DFT results

| formula | space group | observed | method | result |
|---|---|---|---|---|
| monoclinic Na2Cu2SnS4 | C2/m, #12 | - | r2SCAN | energy above hull 40 meV/atom; cohesive energy 3.51 eV/atom; states at Fermi level 0.03 per eV per atom; unenhanced Sommerfeld coefficient 0.63 mJ/(mol K²); density 4.03 g/cm³; formation energy with spin-orbit coupling -0.732 eV/atom |
| monoclinic La2IrGa3 | Cm, #8 | - | r2SCAN | energy above hull 69 meV/atom; cohesive energy 4.68 eV/atom; states at Fermi level 0.59 per eV per atom; unenhanced Sommerfeld coefficient 8.34 mJ/(mol K²); density 8.35 g/cm³; formation energy with spin-orbit coupling -0.766 eV/atom |
| hexagonal SmPd2Al3 | P6/mmm, #191 | - | r2SCAN | energy above hull 0.0 meV/atom; states at Fermi level 0.40 per eV per atom; unenhanced Sommerfeld coefficient 5.64 mJ/(mol K²); density 6.91 g/cm³ |
| Sr2Ag3InSn4 | P-4m2 | - | r2SCAN | energy above hull 0.0 meV/atom; cohesive energy 3.16 eV/atom; states at Fermi level 0.24 per eV per atom; unenhanced Sommerfeld coefficient 5.6 mJ/(mol K²); density 6.91 g/cm³; formation energy with spin-orbit coupling -0.397 eV/atom |
| monoclinic La6C2O2N | C2/m, #12 | - | r2SCAN | energy above hull 36 meV/atom; cohesive energy 5.99 eV/atom; states at Fermi level 0.33 per eV per atom; unenhanced Sommerfeld coefficient 8.6 mJ/(mol K²); density 6.59 g/cm³ |
| rhombohedral Fe6Pd12Cu | R-3, #148 | - | r2SCAN | energy above hull 47 meV/atom; cohesive energy 4.38 eV/atom; states at Fermi level 0.61 per eV per atom; unenhanced Sommerfeld coefficient 27.2 mJ/(mol K²); density 10.39 g/cm³ |
| monoclinic Pd8Ga2Se | C2/m, #12 | - | r2SCAN | energy above hull 24 meV/atom; cohesive energy 4.15 eV/atom; states at Fermi level 0.39 per eV per atom; unenhanced Sommerfeld coefficient 10.1 mJ/(mol K²); density 10.53 g/cm³ |
| monoclinic Tl2MgV3F12 | C2/m, #12 | - | r2SCAN+U | energy above hull 10 meV/atom; states at Fermi level 0.17 per eV per atom; unenhanced Sommerfeld coefficient 7.0 mJ/(mol K²); density 4.80 g/cm³; formation energy with spin-orbit coupling -2.998 eV/atom |
| tetragonal SrNiZn2Ga | P4/mmm, #123 | - | r2SCAN | energy above hull 92 meV/atom; cohesive energy 2.72 eV/atom; states at Fermi level 0.59 per eV per atom; unenhanced Sommerfeld coefficient 6.95 mJ/(mol K²); density 5.80 g/cm³ |
| orthorhombic Ba6Sb3O | Cmc2_1, #36 | - | r2SCAN+rVV10 | energy above hull 118 meV/atom; cohesive energy 3.95 eV/atom; states at Fermi level 0.25 per eV per atom; unenhanced Sommerfeld coefficient 5.9 mJ/(mol K²); density 4.58 g/cm³; formation energy with spin-orbit coupling -1.491 eV/atom |
| tetragonal Ca3La | P4/nmm, #129 | - | r2SCAN | energy above hull 9 meV/atom; cohesive energy 2.54 eV/atom; states at Fermi level 1.06 per eV per atom; unenhanced Sommerfeld coefficient 10.00 mJ/(mol K²); density 2.56 g/cm³ |
| monoclinic Zr2Co2Si | C2/c, #15 | - | r2SCAN | energy above hull 105 meV/atom; cohesive energy 5.61 eV/atom; states at Fermi level 0.91 per eV per atom; unenhanced Sommerfeld coefficient 10.70 mJ/(mol K²); density 7.17 g/cm³ |
| monoclinic Mg3Pt7 | C2/m, #12 | - | r2SCAN | energy above hull 17 meV/atom; cohesive energy 5.15 eV/atom; states at Fermi level 0.61 per eV per atom; unenhanced Sommerfeld coefficient 14.3 mJ/(mol K²); density 15.62 g/cm³; formation energy with spin-orbit coupling -0.635 eV/atom |
| orthorhombic NbNiRu | Amm2, #38 | - | r2SCAN | energy above hull 51 meV/atom; cohesive energy 6.03 eV/atom; states at Fermi level 0.60 per eV per atom; unenhanced Sommerfeld coefficient 4.26 mJ/(mol K²); density 10.05 g/cm³ |
| monoclinic Ca2Pt6Sb | C2/m, #12 | - | r2SCAN | energy above hull 46 meV/atom; cohesive energy 5.30 eV/atom; states at Fermi level 0.50 per eV per atom; unenhanced Sommerfeld coefficient 10.62 mJ/(mol K²); density 13.32 g/cm³; formation energy with spin-orbit coupling -0.721 eV/atom |
| tetragonal HfNb4Mo5 | P4/mmm, #123 | - | r2SCAN | energy above hull 42 meV/atom; cohesive energy 6.12 eV/atom; states at Fermi level 0.79 per eV per atom; unenhanced Sommerfeld coefficient 18.6 mJ/(mol K²); density 10.09 g/cm³; formation energy with spin-orbit coupling -0.096 eV/atom |
| Ag2CrF6 | P42/mnm | - | r2SCAN+U | energy above hull 17 meV/atom; states at Fermi level 0.53 per eV per atom; unenhanced Sommerfeld coefficient 11.16 mJ/(mol K²); density 5.01 g/cm³ |
| cubic CuInGa | F-43m, #216 | - | r2SCAN | energy above hull 37 meV/atom; cohesive energy 3.10 eV/atom; states at Fermi level 0.31 per eV per atom; unenhanced Sommerfeld coefficient 2.19 mJ/(mol K²); density 7.46 g/cm³ |
| orthorhombic Ba3CaSb2 | Immm, #71 | - | r2SCAN+rVV10 | energy above hull 53 meV/atom; cohesive energy 3.50 eV/atom; states at Fermi level 0.37 per eV per atom; unenhanced Sommerfeld coefficient 5.22 mJ/(mol K²); density 4.78 g/cm³; formation energy with spin-orbit coupling -1.087 eV/atom |
| Y3RhAg2In3 | P-62m | - | r2SCAN | energy above hull 12 meV/atom; cohesive energy 4.02 eV/atom; states at Fermi level 0.64 per eV per atom; unenhanced Sommerfeld coefficient 13.50 mJ/(mol K²); density 7.63 g/cm³ |
| BaYbCdP2 | Cmc21 | - | r2SCAN+rVV10 | energy above hull 0.0 meV/atom; cohesive energy 3.73 eV/atom; states at Fermi level 0.20 per eV per atom; unenhanced Sommerfeld coefficient 2.30 mJ/(mol K²); density 6.29 g/cm³; formation energy with spin-orbit coupling -1.151 eV/atom |
| rhombohedral Ir | R-3m, #166 | Ir (Fm-3m): cohesive energy = 159 kcal/mol (300 K); Ir (fcc, Fm-3m): Sommerfeld coefficient = 3.1 mJ/(mol K²), density = 22.42 g/cm³ (293 K) | r2SCAN | energy above hull 57 meV/atom; cohesive energy 7.07 eV/atom; states at Fermi level 1.01 per eV per atom; unenhanced Sommerfeld coefficient 2.38 mJ/(mol K²); density 22.41 g/cm³; formation energy with spin-orbit coupling 0.056 eV/atom |
| orthorhombic Mg8Pd2Sn3 | Cmmm, #65 | - | r2SCAN | energy above hull 120 meV/atom; cohesive energy 2.72 eV/atom; states at Fermi level 0.29 per eV per atom; unenhanced Sommerfeld coefficient 8.8 mJ/(mol K²); density 4.37 g/cm³; formation energy with spin-orbit coupling -0.279 eV/atom |
| orthorhombic Ca3Zn4Si4 | Immm, #71 | - | r2SCAN | energy above hull 41 meV/atom; cohesive energy 3.21 eV/atom; states at Fermi level 0.14 per eV per atom; unenhanced Sommerfeld coefficient 3.7 mJ/(mol K²); density 4.00 g/cm³ |